Formula & Symmetry & Functional & Result \\
\hline
HfCaSi2O7 & #5 & DFT (r2SCAN) & conventional cell volume (22 atoms) 270.8 Å³ \\
Ni & #139 & PET-OMat-S (machine-learned potential) & unit cell volume 21.53 Å³; number of atoms in the cell 2 \\